crystal; symmetry; functional; result
Zr2PSeS; P2/m; DFT (LDA); "conventional cell volume 203.3 Å³; number of formula units Z 2"
Sr₂SnTe₃; C2/c; DFT-PBEsol; unit-cell volume (24 atoms) 839.4 Å³
RbPS₃; Immm; hybrid DFT (HSE06); "unit cell volume 598.4 Å³; number of formula units Z 4"
Mg2Au4Se3S5; P1; DFT-PBEsol; "volume of the conventional unit cell 278.4 Å³; number of formula units Z 1; volume per atom 19.89 Å³"
orthorhombic LaInO₃; Pnma; DFT (r2SCAN); "cell volume 281.6 Å³; number of formula units Z 4"
rutile GeO₂; -; SevenNet-0+D3(BJ) (machine-learned potential); "unit cell volume (Z = 2) 57.45 Å³; volume per atom 9.575 Å³"
NbC; P6₃/mmc; SCAN; cell volume (4 atoms) 45.49 Å³
SbAs3S4Te2; Cm; DFT-PBEsol; volume of the unit cell (Z = 2) 565.4 Å³
rhombohedral Sb₂Te₃; -; PET-OMat-S+D3(BJ) (machine-learned potential); cell volume (hexagonal axes, Z = 3) 479.0 Å³
cubic BaCl2; Fm-3m; PET-MAD-S 1.6 (machine-learned potential); "unit cell volume 395.4 Å³; number of formula units Z 4"
TiSnF₆; P1̄; r2SCAN+rVV10; "cell volume V (16 atoms) 221.9 Å³; volume per atom 13.87 Å³"
HfTi2C3; P-3m1; PET-MAD-S 1.6 (machine-learned potential); "cell volume V (12 atoms) 158.1 Å³; volume per atom 13.17 Å³"
SrTiO3; P4mm; MACE-MPA-0+D3(BJ) (machine-learned potential); unit cell volume (5 atoms) 60.26 Å³
Al2TiN2; P-6m2; DFT (r2SCAN); "cell volume V 54.95 Å³; number of formula units Z 1"
NaCl₃; R3̄m; DFT (r2SCAN); "cell volume (hexagonal axes) 346.4 Å³; number of atoms in the cell 12; volume per atom 28.87 Å³"
ordered CdSe₀.₅Te₀.₅; P3m1; DFT-PBEsol; "unit cell volume 124.3 Å³; number of atoms in the cell 4"
Ni₄AgAl₃; P4/mmm; DFT-PBEsol; "cell volume 97.69 Å³; number of atoms in the cell 8"
BaGe2NbN5; P21/c; r2SCAN+rVV10; "volume of the conventional unit cell 536.4 Å³; number of atoms in the cell 36"
Bi₅Al₂O₁₂; C2/m; DFT (r2SCAN); "unit cell volume 500.5 Å³; number of formula units Z 2; volume per atom 13.17 Å³"
SnCN2; P63/mmc; DFT (r2SCAN); "unit-cell volume 131.4 Å³; number of atoms in the cell 8; volume per atom 16.42 Å³"
AlGa₃S₄F₄; P3m1; PET-MAD-S 1.6+D3(BJ) (machine-learned potential); "unit cell volume (12 atoms) 228.6 Å³; volume per atom 19.05 Å³"
FrFeF₆; R3̄; HISS; "unit cell volume (hexagonal axes) 453.0 Å³; number of atoms in the cell 24; volume per atom 18.87 Å³"
NaFeCl₅; C2/c; r2SCAN+U+rVV10; conventional cell volume (Z = 4) 651.8 Å³
Hf₂Zn; I4/mmm; DFT (LDA); "volume of the unit cell 110.7 Å³; number of atoms in the cell 6"